{"compound": "silicon calcium oxide glass (Ca/(Si+Ca) = 0.19)", "method": "r2SCAN+rVV10", "remark": "a learned potential made the glass; the cells have voids", "⟨Z*⟩ of Ca [e]": 2.31, "⟨Z*⟩ of O [e]": -1.67, "⟨Z*⟩ of Si [e]": 3.19}
{"compound": "Si:H glass (43 at.% H, density 1.706 g/cm³)", "method": "r2SCAN+rVV10", "remark": "a learned potential made the glass", "⟨Z*⟩ of H [e]": -0.52, "⟨Z*⟩ of Si [e]": 0.39}
{"compound": "aluminum germanium zirconium lanthanum oxide glass (Ge/(Al+Ge+Zr+La) = 0.3, Zr/(Al+Ge+Zr+La) = 0.19, La/(Al+Ge+Zr+La) = 0.15)", "method": "r2SCAN+rVV10", "remark": "a learned potential made the glass", "⟨Z*⟩ of Al [e]": 2.87, "⟨Z*⟩ of Ge [e]": 3.48, "⟨Z*⟩ of La [e]": 4.08, "⟨Z*⟩ of O [e]": -2.07, "⟨Z*⟩ of Zr [e]": 4.73}
{"compound": "silicon boron sodium oxide glass (B/(Si+B+Na) = 0.25, Na/(Si+B+Na) = 0.25)", "method": "r2SCAN+rVV10", "remark": "a learned potential made the glass; the cells have voids", "⟨Z*⟩ of B [e]": 2.12, "⟨Z*⟩ of Na [e]": 1.08, "⟨Z*⟩ of O [e]": -1.56, "⟨Z*⟩ of Si [e]": 3.08}
{"compound": "Ge–Te–Se glass (24 at.% Ge, 26 at.% Te and 50 at.% Se)", "method": "r2SCAN+rVV10", "remark": "a learned potential made the glass", "⟨Z*⟩ of Ge [e]": 2.40, "⟨Z*⟩ of Se [e]": -1.21, "⟨Z*⟩ of Te [e]": 0.11}
{"compound": "tin zinc germanium silicon oxide glass (Zn/(Sn+Zn+Ge+Si) = 0.23, Ge/(Sn+Zn+Ge+Si) = 0.21, Si/(Sn+Zn+Ge+Si) = 0.11)", "method": "r2SCAN+rVV10", "remark": "a learned potential made the glass", "⟨Z*⟩ of Ge [e]": 3.50, "⟨Z*⟩ of O [e]": -1.92, "⟨Z*⟩ of Si [e]": 3.40, "⟨Z*⟩ of Sn [e]": 3.95, "⟨Z*⟩ of Zn [e]": 2.20}
{"compound": "As–Se glass (27 at.% As and 73 at.% Se)", "method": "r2SCAN+rVV10", "remark": "a learned potential made the glass", "⟨Z*⟩ of As [e]": 1.73, "⟨Z*⟩ of Se [e]": -0.64}
{"compound": "Sn–Se glass (7 at.% Sn and 93 at.% Se)", "method": "r2SCAN+rVV10", "remark": "a learned potential made the glass", "⟨Z*⟩ of Se [e]": -0.22, "⟨Z*⟩ of Sn [e]": 2.89}
{"compound": "HfLuON glass (26.1 at.% Hf, 14.7 at.% Lu, 29.6 at.% O and 29.6 at.% N)", "method": "r2SCAN+rVV10", "remark": "a learned potential made the glass", "⟨Z*⟩ of Hf [e]": 4.60, "⟨Z*⟩ of Lu [e]": 3.76, "⟨Z*⟩ of N [e]": -3.24, "⟨Z*⟩ of O [e]": -2.68}
{"compound": "amorphous Zn35In33Ga32 oxide", "method": "r2SCAN+rVV10", "remark": "a learned potential made the glass", "⟨Z*⟩ of Ga [e]": 2.90, "⟨Z*⟩ of In [e]": 3.21, "⟨Z*⟩ of O [e]": -2.06, "⟨Z*⟩ of Zn [e]": 2.12}
{"compound": "amorphous Zn80Sn20 oxide", "method": "r2SCAN+rVV10", "remark": "a learned potential made the glass", "⟨Z*⟩ of O [e]": -2.06, "⟨Z*⟩ of Sn [e]": 3.91, "⟨Z*⟩ of Zn [e]": 2.12}
{"compound": "SiZrBON glass (26.8 at.% Si, 9.3 at.% Zr, 2.7 at.% B, 30.6 at.% O and 30.6 at.% N)", "method": "r2SCAN+rVV10", "remark": "a learned potential made the glass", "⟨Z*⟩ of B [e]": 2.07, "⟨Z*⟩ of N [e]": -2.44, "⟨Z*⟩ of O [e]": -2.06, "⟨Z*⟩ of Si [e]": 3.35, "⟨Z*⟩ of Zr [e]": 4.52}
{"compound": "amorphous Sn34Ga33In33 oxide", "method": "r2SCAN+rVV10", "remark": "a learned potential made the glass", "⟨Z*⟩ of Ga [e]": 3.00, "⟨Z*⟩ of In [e]": 3.31, "⟨Z*⟩ of O [e]": -2.07, "⟨Z*⟩ of Sn [e]": 4.07}